* pyrite-type PtP₂, temperature: 600, doping: 21: a constant relaxation time in r²SCAN with spin-orbit coupling CRTA Seebeck coefficient α at an n-type doping level of 10²¹ cm⁻³ and 600 K -170 μV/K, S (p-type, 10²¹ cm⁻³, 600 K, constant τ) 81 μV/K